First-principles data

Compound & Symmetry & experiment & Theory & Remark & Result \\
\hline
Ba$_2$Ge$_5$N$_8$ & Pmn2$_1$, orthorhombic & - & DFT-r2SCAN & - & energy above hull (E$_{hull}$) 0.0 meV per atom; crystal binding energy relative to isolated atoms 4.62 eV per atom; mass per unit volume 5.74 g/cm^3 \\
Ho3CuSiSe7 & P63 & - & DFT-r2SCAN & 4f levels left out & energy above hull (E$_{hull}$) 8 meV per atom; mass per unit volume 6.92 g/cm^3 \\
C$_8$H$_5$F & P2$_1$, monoclinic & - & r2SCAN+rVV10 & - & energy above hull (E$_{hull}$) 353 meV per atom; crystal binding energy relative to isolated atoms 5.28 eV per atom; mass per unit volume 1.38 g/cm^3 \\
TbBe3P3 & R-3 & - & DFT-r2SCAN & 4f levels left out & energy above hull (E$_{hull}$) 0.0 meV per atom; mass per unit volume 4.05 g/cm^3 \\
AuCs$_2$BrF$_8$ & Immm, orthorhombic & - & DFT-r2SCAN & - & energy above hull (E$_{hull}$) 0.0 meV per atom; crystal binding energy relative to isolated atoms 2.96 eV per atom; mass per unit volume 5.04 g/cm^3; ΔH$_f$ (incl. SOC) -1.870 eV per atom \\
SrRbBrCl$_2$ & P4/mbm, tetragonal & - & r2SCAN+rVV10 & - & energy above hull (E$_{hull}$) 55 meV per atom; crystal binding energy relative to isolated atoms 3.88 eV per atom; mass per unit volume 3.11 g/cm^3 \\
RbSi & I41/acd & - & DFT-r2SCAN & - & energy above hull (E$_{hull}$) 13 meV per atom; crystal binding energy relative to isolated atoms 2.82 eV per atom; mass per unit volume 2.81 g/cm^3 \\
CuPrSe$_2$ & P2$_1$/c, monoclinic & - & DFT-r2SCAN & 4f levels left out & energy above hull (E$_{hull}$) 0.0 meV per atom; mass per unit volume 6.58 g/cm^3 \\
calcium-ferrite-type Co$_2$CaO$_4$ & - & - & r2SCAN+U & - & energy above hull (E$_{hull}$) 39 meV per atom; mass per unit volume 5.64 g/cm^3 \\
Cs$_2$TiO$_8$P$_2$ & P2$_1$2$_1$2$_1$, orthorhombic & - & DFT-r2SCAN & - & energy above hull (E$_{hull}$) 5 meV per atom; crystal binding energy relative to isolated atoms 5.41 eV per atom; mass per unit volume 3.58 g/cm^3 \\
C22H16O & P-1 & - & r2SCAN+rVV10 & - & energy above hull (E$_{hull}$) 172 meV per atom; crystal binding energy relative to isolated atoms 5.41 eV per atom; mass per unit volume 1.37 g/cm^3 \\
C$_{12}$H$_{28}$Cl$_2$CuN$_4$O$_2$ & P-1, triclinic & - & r2SCAN+rVV10 & - & energy above hull (E$_{hull}$) 163 meV per atom; crystal binding energy relative to isolated atoms 4.14 eV per atom; mass per unit volume 1.65 g/cm^3 \\
Fe$_2$Cu$_2$Sr$_3$O$_5$S$_2$ & I4/mmm, tetragonal & - & DFT-r2SCAN & - & energy above hull (E$_{hull}$) 0.0 meV per atom; crystal binding energy relative to isolated atoms 5.01 eV per atom; mass per unit volume 5.32 g/cm^3 \\
FeZnMg$_6$O$_8$ & P4/mmm, tetragonal & - & r2SCAN+U & - & energy above hull (E$_{hull}$) 21 meV per atom; mass per unit volume 4.32 g/cm^3 \\
RuAg$_3$F$_7$ & Cm, monoclinic & - & DFT-r2SCAN & - & energy above hull (E$_{hull}$) 74 meV per atom; crystal binding energy relative to isolated atoms 3.42 eV per atom; mass per unit volume 6.11 g/cm^3 \\
VK$_2$RbF$_6$ & P2$_1$/c, monoclinic & - & r2SCAN+U & - & energy above hull (E$_{hull}$) 23 meV per atom; mass per unit volume 3.14 g/cm^3 \\
Co$_4$ZnMgS$_8$ & F-43m, cubic & - & DFT-r2SCAN & - & energy above hull (E$_{hull}$) 40 meV per atom; crystal binding energy relative to isolated atoms 3.97 eV per atom; mass per unit volume 4.27 g/cm^3 \\
RuK$_2$Br$_4$Cl$_2$ & C2/m, monoclinic & - & r2SCAN+rVV10 & - & energy above hull (E$_{hull}$) 0.0 meV per atom; crystal binding energy relative to isolated atoms 3.17 eV per atom; mass per unit volume 3.76 g/cm^3 \\
CsAlSe$_2$O$_8$ & P-3, trigonal & - & DFT-r2SCAN & - & energy above hull (E$_{hull}$) 0.0 meV per atom; crystal binding energy relative to isolated atoms 4.18 eV per atom; mass per unit volume 3.86 g/cm^3 \\
UTl$_2$Br$_4$F$_2$ & C2/m, monoclinic & - & r2SCAN+U & - & energy above hull (E$_{hull}$) 45 meV per atom; mass per unit volume 6.20 g/cm^3 \\
paraelectric CsH$_2$PO$_4$ & - & density = 3.304 g/cm³ (298 K) & DFT-r2SCAN & - & energy above hull (E$_{hull}$) 5 meV per atom; crystal binding energy relative to isolated atoms 4.47 eV per atom; mass per unit volume 3.29 g/cm^3 \\
VCa$_2$NaF$_8$ & Cmmm, orthorhombic & - & r2SCAN+U & - & energy above hull (E$_{hull}$) 51 meV per atom; mass per unit volume 2.93 g/cm^3 \\
CrCoO$_4$ & Cmcm, orthorhombic & CrCoO4 (phase not stated): density = 4 g/cm³ (298 K) & r2SCAN+U & - & energy above hull (E$_{hull}$) 0.0 meV per atom; mass per unit volume 4.07 g/cm^3 \\
K$_2$GeSeS$_2$ & P-1, triclinic & - & r2SCAN+rVV10 & - & energy above hull (E$_{hull}$) 2 meV per atom; crystal binding energy relative to isolated atoms 3.54 eV per atom; mass per unit volume 2.84 g/cm^3 \\
CsNa3I4 & Cmmm & - & r2SCAN+rVV10 & - & energy above hull (E$_{hull}$) 67 meV per atom; crystal binding energy relative to isolated atoms 2.74 eV per atom; mass per unit volume 3.79 g/cm^3; ΔH$_f$ (incl. SOC) -1.474 eV per atom \\
PbHgP$_{14}$ & Pnma, orthorhombic & - & DFT-r2SCAN & - & energy above hull (E$_{hull}$) 0.0 meV per atom; crystal binding energy relative to isolated atoms 3.23 eV per atom; mass per unit volume 3.88 g/cm^3; ΔH$_f$ (incl. SOC) -0.054 eV per atom \\
SnPdLaLi & F-43m, cubic & - & DFT-r2SCAN & - & energy above hull (E$_{hull}$) 0.0 meV per atom; crystal binding energy relative to isolated atoms 4.02 eV per atom; mass per unit volume 7.31 g/cm^3; ΔH$_f$ (incl. SOC) -0.802 eV per atom \\
Zr$_2$NaK$_3$Te$_6$ & C2/m, monoclinic & - & r2SCAN+rVV10 & - & energy above hull (E$_{hull}$) 0.0 meV per atom; crystal binding energy relative to isolated atoms 3.78 eV per atom; mass per unit volume 4.54 g/cm^3; ΔH$_f$ (incl. SOC) -1.200 eV per atom \\
Tl4InSbCl12 & P4/mmm & - & r2SCAN+rVV10 & - & energy above hull (E$_{hull}$) 0.0 meV per atom; crystal binding energy relative to isolated atoms 2.94 eV per atom; mass per unit volume 5.06 g/cm^3; ΔH$_f$ (incl. SOC) -1.195 eV per atom \\
C11H14ClNOS & P21 & - & r2SCAN+rVV10 & - & energy above hull (E$_{hull}$) 220 meV per atom; crystal binding energy relative to isolated atoms 4.59 eV per atom; mass per unit volume 1.41 g/cm^3 \\
K$_4$PI & Pnma, orthorhombic & - & r2SCAN+rVV10 & - & energy above hull (E$_{hull}$) 0.0 meV per atom; crystal binding energy relative to isolated atoms 2.25 eV per atom; mass per unit volume 2.29 g/cm^3; ΔH$_f$ (incl. SOC) -0.800 eV per atom \\
NbAgO$_3$ & R-3, rhombohedral & NbAgO3 (phase not stated): density = 6.8 g/cm³ (theoretical (X-ray) density) & DFT-r2SCAN & - & energy above hull (E$_{hull}$) 11 meV per atom; crystal binding energy relative to isolated atoms 5.65 eV per atom; mass per unit volume 6.12 g/cm^3 \\